At the MACE-MPA-0+D3(BJ) (machine-learned potential) level, Hf₂S₆Ti in C2/m shows a cell volume (Z = 2) of 371.7 Å³.
At the DFT (PBEsol) level, MoN₂Y in R3̄m shows a conventional cell volume (hexagonal axes, Z = 3) of 138.3 Å³.
According to DFT-LDA, Mg₂S₂Te₃Zn₃ in R3m has a unit cell volume (hexagonal axes) of 773.1 Å³, a number of formula units Z of 3 and a volume per atom of 25.77 Å³.
According to HSE06+D3, C3IN in P21/m has a cell volume of 231.4 Å³ and a number of formula units Z of 2.
At the SCAN+rVV10 level, Be₃Mg₃SeTe₅ in P3m1 shows a volume of the conventional unit cell of 317.7 Å³ and a number of formula units Z of 1.
At the DFT (r2SCAN) level, Mg6S2SeTe3 in P3m1 shows a volume of the conventional unit cell of 341.0 Å³, a number of atoms in the cell of 12 and a volume per atom of 28.42 Å³.
At the DFT (r2SCAN) level, TaSbO5 in Cc shows a cell volume of 330.1 Å³, a number of atoms in the cell of 28 and a volume per atom of 11.79 Å³.
According to DFT (r2SCAN), MgZn₈ in I4/mmm has a cell volume V of 267.5 Å³, a number of formula units Z of 2 and a volume per atom of 14.86 Å³.
At the DFT (r2SCAN) level, Zr2FeH2 in I4/mmm shows a cell volume (10 atoms) of 122.7 Å³.
At the DFT (r2SCAN) level, ZrAlGe in P-62m shows a volume of the conventional unit cell of 158.8 Å³ and a number of atoms in the cell of 9.
According to DFT (r2SCAN), rock-salt ScN in Fm-3m has a cell volume of 91.60 Å³ and a number of formula units Z of 4.
At the DFT (r2SCAN) level, Co₄FeNi₃ in I4/mmm shows a unit-cell volume (Z = 2) of 173.0 Å³.